Calculated properties

- Ba2Zn2P3 (C2/m): r2SCAN+rVV10 nearest neighbours (P–P) 2.25 Å, nearest neighbours (Zn–P) 2.42 Å, nearest neighbours (Ba–P) 3.12 Å